DFT results

crystal & space group & system & functional & electronic heat capacity coefficient γ [mJ/(mol K²)] & expt. \\
\hline
RhYPO (100) & P4/nmm & 11.7 Å thick film & PBEsol+DMFT & 1.248 & - \\
Ag$_2$RuSc$_3$ & P4/mmm & - & PBEsol+DMFT & 10.188 & - \\
MoAg4 & I4/mmm & - & PBEsol+DMFT & 6.965 & - \\
2H-NbSe$_2$ & P6$_3$/mmc & uniaxial [11$\bar{2}$0] strain of +1% & PBEsol+DMFT & 8.562 & unstrained NbSe2 (2H, P63/mmc): Sommerfeld coefficient = 18.51 mJ/(mol K²) \\
CrTiP & P$\bar{6}$2m & (0001)-plane biaxial strain: +1.6% & PBEsol+DMFT & 4.641 & - \\
L12 Al$_3$Ti & - & (001)-plane biaxial strain: -0.75% & PBEsol+DMFT & 5.804 & - \\
Fe$_7$Ge & Fm$\bar{3}$m & - & PBEsol+DMFT & 181.44 & - \\
TiAuSi2 & P4/mmm & - & PBEsol+DMFT & 5.872 & - \\